DFT results

With mBEEF, we obtain for HfRh2Ga (space group I4/mmm) a unit-cell volume (Z = 2) of 119.6 Å³.
With DFT (LDA), we obtain for HfZrBr2Cl6 (space group P1) a unit cell volume of 261.4 Å³ and a number of atoms in the cell of 10.
With DFT (LDA), we obtain for InN (indium nitride) (space group P-6m2) a volume of the conventional unit cell (Z = 1) of 25.17 Å³.
With DFT (PBEsol), we obtain for Mg3CdZn4O8 (magnesium cadmium zinc oxide) (space group Pm) a cell volume of 197.8 Å³ and a number of formula units Z of 1.